Calculated properties

1. PtBiSbO6 in P312, #149: a learned potential, on a structure that the potential relaxed and DFT didn't volume by a learned potential, on a structure that it relaxed and DFT didn't 13.08 Å³ per atom, formation energy by a learned potential, on a structure that it relaxed and DFT didn't -1.205 eV per atom, energy above rivals by a learned potential, on a structure that it relaxed and DFT didn't 13 meV per atom
2. YC in C2/m: a learned potential, on a structure that the potential relaxed and DFT didn't volume by a learned potential, on a structure that it relaxed and DFT didn't 18.89 Å³ per atom, formation energy by a learned potential, on a structure that it relaxed and DFT didn't -0.363 eV per atom, energy above rivals by a learned potential, on a structure that it relaxed and DFT didn't 100 meV per atom
3. Mo3Na3Sb2As in Cmcm, #63: a learned potential, on a structure that the potential relaxed and DFT didn't volume by a learned potential, on a structure that it relaxed and DFT didn't 21.16 Å³ per atom, formation energy by a learned potential, on a structure that it relaxed and DFT didn't -0.253 eV per atom, energy above rivals by a learned potential, on a structure that it relaxed and DFT didn't 79 meV per atom
4. IrCd3O6 in R-3, #148: a learned potential, on a structure that the potential relaxed and DFT didn't volume by a learned potential, on a structure that it relaxed and DFT didn't 13.12 Å³ per atom, formation energy by a learned potential, on a structure that it relaxed and DFT didn't -1.001 eV per atom, energy above rivals by a learned potential, on a structure that it relaxed and DFT didn't 68 meV per atom
5. NbMn2LiO6 in Pbcn, #60: a learned potential, on a structure that the potential relaxed and DFT didn't volume by a learned potential, on a structure that it relaxed and DFT didn't 10.84 Å³ per atom, formation energy by a learned potential, on a structure that it relaxed and DFT didn't -2.333 eV per atom, energy above rivals by a learned potential, on a structure that it relaxed and DFT didn't 90 meV per atom